First-principles data

With OFR2, we obtain for tetragonal Co₂B [I4/mcm, #140] a total magnetic moment of 2.25 μB/formula unit.